* orthorhombic EuBF4Cl (space group Pmn2_1): DFT-r2SCAN total moment μ_tot 7.0 μB per formula unit
* monoclinic Pt6IrRh (space group C2/m): DFT-r2SCAN total moment μ_tot 2.59 μB per formula unit
* triclinic ZnFe4Li3O8 (space group P-1): PBE+U (remark: another spin order may be lower) total moment μ_tot 0.99 μB per formula unit
* orthorhombic Sn4Pt (space group Ccce): DFT-PBEsol total moment μ_tot 0.00 μB per formula unit
* tetragonal InPd5Se (space group P4/mmm): DFT-r2SCAN total moment μ_tot 0.00 μB per formula unit
* orthorhombic ReErSi (space group Cmcm): DFT-r2SCAN (remark: 4f moments left out) total moment μ_tot 0.00 μB per formula unit
* rhombohedral BeP2N4 (space group R-3): r2SCAN+rVV10 total moment μ_tot 0.00 μB per formula unit
* trigonal Be3Ta2 (space group P-3m1): DFT-r2SCAN (remark: the magnetic order is undecided) total moment μ_tot 0.24 μB per formula unit
* LaCeCu2Si2 (space group P-3m1): DFT-HSE06 (remark: another spin order may be lower) total moment μ_tot 1.03 μB per formula unit
* rhombohedral AlGaAsP (space group R3m): DFT-r2SCAN total moment μ_tot 0.00 μB per formula unit
* tetragonal Ta3Te2 (space group I4/mmm): vdW-DF3-opt2 total moment μ_tot 0.00 μB per formula unit
* Sc2Co5SiB2 (space group P4/mbm): DFT-r2SCAN total moment μ_tot 1.08 μB per formula unit
* monoclinic LuLaSe3 (space group P2_1/m): r2SCAN+rVV10 total moment μ_tot 0.00 μB per formula unit
* tetragonal Au8Ti (space group I4/mmm): DFT-r2SCAN total moment μ_tot 0.00 μB per formula unit
* trigonal HgHfB (space group P-3m1): DFT-r2SCAN total moment μ_tot 0.00 μB per formula unit
* cubic AlZnPt2 (space group Fm-3m): DFT-r2SCAN total moment μ_tot 0.00 μB per formula unit
* In2MnO5 (space group Cmc21): DFT-r2SCAN (remark: another spin order may be lower) total moment μ_tot 3.00 μB per formula unit
* skutterudite Os4LaP12: DFT-r2SCAN total moment μ_tot 0.00 μB per formula unit
* monoclinic Ga4Co2Y3 (space group C2/m): DFT-r2SCAN total moment μ_tot 0.00 μB per formula unit
* CoFe (space group R-3m): PBE+rVV10L total moment μ_tot 4.17 μB per formula unit
* orthorhombic NpNa2KO4 (space group Fmmm): r2SCAN+U total moment μ_tot 0.00 μB per formula unit
* rhombohedral Hg3TeI4 (space group R3c): DFT-r2SCAN total moment μ_tot 0.00 μB per formula unit
* L10 FePd (space group P4/mmm): DFT-PBE total moment μ_tot 3.34 μB per formula unit
* trigonal SnHgB4C16N16 (space group P-3m1): HSE06+D3 total moment μ_tot 0.00 μB per formula unit